Simulation summary

| formula | theory | result |
|---|---|---|
| P6$_3$/mmc Ti(10$\bar{1}$0)/P4$_2$/mnm TiO$_2$(100) junction | r2SCAN+rVV10 | minimum distance across the interface d$_{min}$ 2.05 Å; interface dipole -1.53 eV |
| Ia$\bar{3}$d Y$_3$Al$_5$O$_{12}$(110)/Imma BaPbO$_3$(001) junction | r2SCAN+rVV10 | minimum distance across the interface d$_{min}$ 1.76 Å |
| P$\bar{3}$m1 Ta$_2$C(0001)/Fm$\bar{3}$m Ar(111) junction | r2SCAN+rVV10 | minimum distance across the interface d$_{min}$ 4.17 Å; interface dipole 0.216 eV |
| C2/c Bi$_2$Se$_3$O$_{10}$(11$\bar{1}$)/R3c LiTaO$_3$(11$\bar{2}$0) junction | r2SCAN+rVV10 | minimum distance across the interface d$_{min}$ 2.04 Å |